Computed values

compound	space group	functional	result
SrTe2F10	No. 15	r2SCAN+rVV10	electric field gradient V_zz at Sr 4.40 ×10²¹ V/m²; asymmetry parameter η of the Sr EFG tensor 0.26; magnitude of C_Q(Sr) 32.4 MHz; frequency of the uppermost Sr NQR line 5.38 MHz; electric field gradient V_zz at Te -36.6 ×10²¹ V/m²; asymmetry parameter η of the Te EFG tensor 0.05
Mn3CaGe2	No. 194	r²SCAN	electric field gradient V_zz at Ca -0.83 ×10²¹ V/m²; asymmetry parameter η of the Ca EFG tensor 0.00; magnitude of C_Q(Ca) 0.820 MHz; frequency of the uppermost Ca NQR line 0.176 MHz; electric field gradient V_zz at Ge 5.18 ×10²¹ V/m²; asymmetry parameter η of the Ge EFG tensor 0.00
cesium fluoborate	No. 62	r²SCAN	electric field gradient V_zz at Cs -2.86 ×10²¹ V/m²; asymmetry parameter η of the Cs EFG tensor 0.66; magnitude of C_Q(Cs) 0.237 MHz; frequency of the uppermost Cs NQR line 0.048 MHz; electric field gradient V_zz at B -0.119 ×10²¹ V/m²; asymmetry parameter η of the B EFG tensor 0.79
Ir2Sc4Si	No. 166	r²SCAN	electric field gradient V_zz at Si -0.51 ×10²¹ V/m²; asymmetry parameter η of the Si EFG tensor 0.00
FrAm(SeO4)2	P-1	r²SCAN	electric field gradient V_zz at Fr 14.5 ×10²¹ V/m²; asymmetry parameter η of the Fr EFG tensor 0.15; electric field gradient V_zz at Se -5.91 ×10²¹ V/m²; asymmetry parameter η of the Se EFG tensor 0.04
GaBiSr2S5	No. 36	r2SCAN+rVV10	electric field gradient V_zz at Bi -19.6 ×10²¹ V/m²; asymmetry parameter η of the Bi EFG tensor 0.19; magnitude of C_Q(Bi) 200 MHz; frequency of the uppermost Bi NQR line 33.2 MHz; electric field gradient V_zz at Ga -4.27 ×10²¹ V/m²; asymmetry parameter η of the Ga EFG tensor 0.29
CoCaSi	No. 129	r2SCAN+rVV10	electric field gradient V_zz at Ca -0.93 ×10²¹ V/m²; asymmetry parameter η of the Ca EFG tensor 0.00; magnitude of C_Q(Ca) 0.913 MHz; frequency of the uppermost Ca NQR line 0.196 MHz; electric field gradient V_zz at Co -3.19 ×10²¹ V/m²; asymmetry parameter η of the Co EFG tensor 0.00
Zn2Ni2Y	No. 139	r²SCAN	electric field gradient V_zz at Y 3.74 ×10²¹ V/m²; asymmetry parameter η of the Y EFG tensor 0.00
Ag2Ca5Si2	No. 64	r²SCAN	electric field gradient V_zz at Ag -3.51 ×10²¹ V/m²; asymmetry parameter η of the Ag EFG tensor 0.10; electric field gradient V_zz at Si 2.26 ×10²¹ V/m²; asymmetry parameter η of the Si EFG tensor 0.84
PbSHBr	No. 12	r2SCAN+rVV10	electric field gradient V_zz at S 11.7 ×10²¹ V/m²; asymmetry parameter η of the S EFG tensor 0.10; magnitude of C_Q(S) 19.6 MHz; frequency of the uppermost S NQR line 9.81 MHz; electric field gradient V_zz at Br 11.0 ×10²¹ V/m²; asymmetry parameter η of the Br EFG tensor 0.01
CuMg2Ca	No. 63	r²SCAN	electric field gradient V_zz at Ca 1.64 ×10²¹ V/m²; asymmetry parameter η of the Ca EFG tensor 0.37; magnitude of C_Q(Ca) 1.62 MHz; frequency of the uppermost Ca NQR line 0.342 MHz; electric field gradient V_zz at Mg -0.83 ×10²¹ V/m²; asymmetry parameter η of the Mg EFG tensor 0.79
GaRhTa	No. 194	r²SCAN	electric field gradient V_zz at Ga 4.67 ×10²¹ V/m²; asymmetry parameter η of the Ga EFG tensor 0.00; magnitude of C_Q(Ga) 19.3 MHz; frequency of the uppermost Ga NQR line 9.65 MHz
Pa2H2SeS	No. 164	r²SCAN	electric field gradient V_zz at H -0.52 ×10²¹ V/m²; asymmetry parameter η of the H EFG tensor 0.00; magnitude of C_Q(H) 0.036 MHz; frequency of the uppermost H NQR line 0.027 MHz; electric field gradient V_zz at Se 3.14 ×10²¹ V/m²; asymmetry parameter η of the Se EFG tensor 0.00
CuCaAs2	No. 62	r²SCAN	electric field gradient V_zz at Ca -0.46 ×10²¹ V/m²; asymmetry parameter η of the Ca EFG tensor 0.45; magnitude of C_Q(Ca) 0.451 MHz; frequency of the uppermost Ca NQR line 0.095 MHz; electric field gradient V_zz at Cu 1.49 ×10²¹ V/m²; asymmetry parameter η of the Cu EFG tensor 0.10
AgRbSe4	No. 19	r2SCAN+rVV10	electric field gradient V_zz at Rb -2.43 ×10²¹ V/m²; asymmetry parameter η of the Rb EFG tensor 0.54; magnitude of C_Q(Rb) 7.84 MHz; frequency of the uppermost Rb NQR line 4.11 MHz; electric field gradient V_zz at Ag -4.78 ×10²¹ V/m²; asymmetry parameter η of the Ag EFG tensor 0.97
MgSrN	No. 63	r2SCAN+rVV10	electric field gradient V_zz at Sr 10.3 ×10²¹ V/m²; asymmetry parameter η of the Sr EFG tensor 0.55; magnitude of C_Q(Sr) 76.3 MHz; frequency of the uppermost Sr NQR line 12.4 MHz; electric field gradient V_zz at Mg -1.82 ×10²¹ V/m²; asymmetry parameter η of the Mg EFG tensor 0.81
Al3SnB4O12	No. 155	r²SCAN	electric field gradient V_zz at Al -0.29 ×10²¹ V/m²; asymmetry parameter η of the Al EFG tensor 0.70; magnitude of C_Q(Al) 1.02 MHz; frequency of the uppermost Al NQR line 0.283 MHz; electric field gradient V_zz at Sn -4.27 ×10²¹ V/m²; asymmetry parameter η of the Sn EFG tensor 0.00
AlZn2MgBa	No. 119	r²SCAN	electric field gradient V_zz at Al -0.18 ×10²¹ V/m²; asymmetry parameter η of the Al EFG tensor 0.00; magnitude of C_Q(Al) 0.625 MHz; frequency of the uppermost Al NQR line 0.187 MHz
Fe2LuB2	No. 139	r²SCAN	electric field gradient V_zz at Lu -12.1 ×10²¹ V/m²; asymmetry parameter η of the Lu EFG tensor 0.00; magnitude of C_Q(Lu) 1017 MHz; frequency of the uppermost Lu NQR line 218 MHz; electric field gradient V_zz at Fe -1.40 ×10²¹ V/m²; asymmetry parameter η of the Fe EFG tensor 0.00
Zn13Eu	No. 226	r²SCAN	electric field gradient V_zz at Eu 0.00 ×10²¹ V/m²
Al8Au5Y2Si2	No. 65	r²SCAN	electric field gradient V_zz at Y 2.29 ×10²¹ V/m²; asymmetry parameter η of the Y EFG tensor 0.42; electric field gradient V_zz at Si 2.73 ×10²¹ V/m²
Ag10YCa	No. 47	r²SCAN	electric field gradient V_zz at Ca 2.24 ×10²¹ V/m²; asymmetry parameter η of the Ca EFG tensor 0.09; magnitude of C_Q(Ca) 2.21 MHz; frequency of the uppermost Ca NQR line 0.474 MHz; electric field gradient V_zz at Y 6.13 ×10²¹ V/m²; asymmetry parameter η of the Y EFG tensor 0.19
Ba4AuSe3	Pm-3m	r2SCAN+rVV10	electric field gradient V_zz at Au 0.00 ×10²¹ V/m²; electric field gradient V_zz at Se -0.36 ×10²¹ V/m²; asymmetry parameter η of the Se EFG tensor 0.00
Cu3Er2RbSe5	No. 63	r²SCAN	electric field gradient V_zz at Rb 3.38 ×10²¹ V/m²; asymmetry parameter η of the Rb EFG tensor 0.61; magnitude of C_Q(Rb) 10.9 MHz; frequency of the uppermost Rb NQR line 5.79 MHz
AuRbPSe2S	No. 12	r2SCAN+rVV10	electric field gradient V_zz at Rb 1.18 ×10²¹ V/m²; asymmetry parameter η of the Rb EFG tensor 0.14; magnitude of C_Q(Rb) 3.81 MHz; frequency of the uppermost Rb NQR line 1.91 MHz; electric field gradient V_zz at P -2.03 ×10²¹ V/m²; asymmetry parameter η of the P EFG tensor 0.23
Zn3Sr3Si	No. 12	r²SCAN	electric field gradient V_zz at Si 1.13 ×10²¹ V/m²; asymmetry parameter η of the Si EFG tensor 0.42
Ti2AuAl	P4/mmm	r²SCAN	electric field gradient V_zz at Ti -0.86 ×10²¹ V/m²; magnitude of C_Q(Ti) 5.12 MHz; frequency of the uppermost Ti NQR line 1.09 MHz; electric field gradient V_zz at Al -2.48 ×10²¹ V/m²; asymmetry parameter η of the Al EFG tensor 0.00